Calculated properties

[r2SCAN] CaSc4Au5 in P4/mmm: plasma frequency = 4.79 eV, root mean square (RMS) electron velocity on the Fermi surface = 5.62 ×10⁵ m/s, ρ·λ = 12.5 ×10⁻¹⁶ Ω m², plasma frequency along the direction where it is lowest = 3.44 eV, largest principal plasma frequency = 5.34 eV, figure of merit ρλ along the optimal transport axis = 10.4 ×10⁻¹⁶ Ω m²
[HSE06 + SOC] ordered In1.5Al0.5F3 in Fmmm: intrinsic Seebeck coefficient at 900 K = -291 μV/K
[HSE06 + SOC] SnTe2S6 in C2/m: ni at 600 K = 2e+15 per cm³, ni at 900 K = 1.5e+17 per cm³
[r2SCAN] Sc2Cr2CSi2 in C2/m, uniaxial strain ∥ [001]: +3%, transverse dimensions constant: electronic DOS in a window of about ±0.2 eV centered on the Fermi energy = 0.359 states/eV per atom, energy relative to the unstrained structure = 9.115 meV atom⁻¹, uniaxial stress σ (positive in tension) = 6.710 GPa